compound  symmetry  functional  remark  result
LiCoGa2  Fm-3m  r2SCAN+rVV10  the magnetic order is undecided  net moment per formula unit 0.00 μB
Hf6Hg4C5  P-3m1  PBEsol  -  total spin moment 0.00 μB/formula unit
Cs2KCuF6  Fm-3m  PBEsol+SOC  other calculations of this phase find no net moment  total magnetic moment 2.00 μB per formula unit
Sr4YBi2AlO12  P-1  r2SCAN+rVV10  -  total spin moment 0.00 μB/formula unit